Calculated properties

r2SCAN+rVV10 with HSE06 band edges run on trigonal AgScSe2(10-12)/orthorhombic CsCuO(110) interface finished: barrier height for holes going from AgScSe2 to CsCuO = -0.737 eV, barrier height for electrons going from CsCuO to AgScSe2 = -1.57 eV
r2SCAN+rVV10 with HSE06 band edges run on cubic Cs2PtCl6(111)/cubic SrF2(111) interface finished: barrier height for holes going from Cs2PtCl6 to SrF2 = 1.79 eV, barrier height for electrons going from SrF2 to Cs2PtCl6 = -4.12 eV
r2SCAN+rVV10 with HSE06 band edges run on monoclinic Ga4GeO8(001)/tetragonal CuInTe2(110) interface finished: barrier height for holes going from Ga4GeO8 to CuInTe2 = -3.24 eV, barrier height for electrons going from CuInTe2 to Ga4GeO8 = 0.18 eV
r2SCAN+rVV10 with HSE06 band edges run on cubic SrF2(110)/tetragonal BiOBr(001) interface finished: barrier height for holes going from SrF2 to BiOBr = -0.894 eV, barrier height for electrons going from BiOBr to SrF2 = 5.38 eV
r2SCAN+rVV10 with HSE06 band edges run on tetragonal ZnSiAs2(100)/monoclinic HfSe3(001) interface finished: barrier height for holes going from ZnSiAs2 to HfSe3 = 0.38 eV, barrier height for electrons going from HfSe3 to ZnSiAs2 = 1.25 eV
r2SCAN+rVV10 with HSE06 band edges run on P3221 SiO2(10-10) on P21/c TaON(100) finished: barrier height for holes going from SiO2 to TaON = -2.04 eV, barrier height for electrons going from TaON to SiO2 = 2.75 eV
r2SCAN+rVV10 with HSE06 band edges run on orthorhombic Mg2PN3(100)/orthorhombic YScO3(110) interface finished: barrier height for holes going from Mg2PN3 to YScO3 = 2.08 eV, barrier height for electrons going from YScO3 to Mg2PN3 = 0.93 eV
r2SCAN+rVV10 with HSE06 band edges run on orthorhombic TlAgTe(001)/orthorhombic ScAlO3(110) interface finished: barrier height for holes going from TlAgTe to ScAlO3 = 3.14 eV, barrier height for electrons going from ScAlO3 to TlAgTe = -2.52 eV
r2SCAN+rVV10 with HSE06 band edges run on trigonal Hf2N2S(0001)/monoclinic As2Te3(001) interface finished: barrier height for holes going from Hf2N2S to As2Te3 = -1.07 eV, barrier height for electrons going from As2Te3 to Hf2N2S = 0.02 eV
r2SCAN+rVV10 with HSE06 band edges run on cubic Mg2GeO4(111)/orthorhombic CaNb2O6(100) interface finished: barrier height for holes going from Mg2GeO4 to CaNb2O6 = 1.14 eV, barrier height for electrons going from CaNb2O6 to Mg2GeO4 = 1.11 eV
r2SCAN+rVV10 with HSE06 band edges run on tetragonal ZnP2(001)/cubic Ar(100) interface finished: barrier height for holes going from ZnP2 to Ar = 5.62 eV, barrier height for electrons going from Ar to ZnP2 = -2.66 eV
r2SCAN+rVV10 with HSE06 band edges run on orthorhombic BiInO3(110)/cubic Si(100) interface finished: barrier height for holes going from BiInO3 to Si = -1.61 eV, barrier height for electrons going from Si to BiInO3 = 1.11 eV
r2SCAN+rVV10 with HSE06 band edges run on orthorhombic GeSe(100)/orthorhombic GeS(100) interface finished: barrier height for holes going from GeSe to GeS = 0.266 eV, barrier height for electrons going from GeS to GeSe = -0.0913 eV
r2SCAN+rVV10 with HSE06 band edges run on P63mc CdS(10-10) on P63mc CdSe(10-10) finished: barrier height for holes going from CdS to CdSe = -0.55 eV, barrier height for electrons going from CdSe to CdS = 0.18 eV
r2SCAN+rVV10 with HSE06 band edges run on tetragonal CaHI(001)/tetragonal ZnSb2O6(100) interface finished: barrier height for holes going from CaHI to ZnSb2O6 = 2.40 eV, barrier height for electrons going from ZnSb2O6 to CaHI = 3.50 eV
r2SCAN+rVV10 with HSE06 band edges run on monoclinic V2O5(001)/rhombohedral MgPSe3(0001) interface finished: barrier height for holes going from V2O5 to MgPSe3 = -2.17 eV, barrier height for electrons going from MgPSe3 to V2O5 = -2.34 eV